Calculated properties

InGaZnO4 (P2/m), vacancy of Zn next to interstitial H, an ordered alloy / HSE06 / net spin moment at charge -1: 0 Bohr magnetons
HfZrO4 (Pc), defect pair of a silicon atom occupying a hafnium lattice site and an aluminum atom occupying a hafnium lattice site (SiHf–AlHf), ordered alloy structure / HSE06 (remark: some electrons of Al_Hf–Si_Hf(-3) may be the host's own) / net spin moment at charge -3: 0 Bohr magnetons
beta-SiC, defect pair of a silicon vacancy and a phosphorus atom occupying a silicon lattice site (VSi–PSi) / HSE06 (remark: P_Si–v_Si can rearrange into a lower defect) / net spin moment at charge -1: 2 Bohr magnetons
ZB GaAs, defect pair of an arsenic antisite on the gallium site and an arsenic antisite on the gallium site (AsGa–AsGa) / HSE06 (remark: the host may rearrange around As_Ga–As_Ga(0)) / net spin moment at charge 0: 0 Bohr magnetons